We ran rSCAN on zinc-blende BeSe and found that its conventional cell volume (8 atoms) is 137.1 Å³.
When Y<sub>2</sub>AuCuSb<sub>4</sub> (P-4m2) is calculated with PBEsol, the conventional cell volume (Z = 1) is 181.3 Å³.
We ran PET-OMat-S (machine-learned potential) on SrCdAgSn2 (I-4m2) and found that its unit cell volume (10 atoms) is 275.7 Å³.
We ran PBEsol on alpha-quartz SiO<sub>2</sub> and found that its unit cell volume is 116.1 Å³ and its number of formula units Z is 3.
When PdPt5Zn2 (Pbam) is calculated with r2SCAN, the volume of the unit cell (16 atoms) is 235.8 Å³.
We ran r2SCAN on Zr<sub>2</sub>RuSi<sub>2</sub> (C2/m) and found that its conventional cell volume (Z = 4) is 339.0 Å³.
When SrPd<sub>3</sub>O<sub>4</sub> (Pm-3n) is calculated with r2SCANh, the cell volume V is 197.3 Å³ and the number of atoms in the cell is 16.
When Nb<sub>3</sub>C<sub>2</sub>HS (P-3m1) is calculated with r2SCAN, the unit-cell volume is 172.6 Å³ and the number of formula units Z is 2.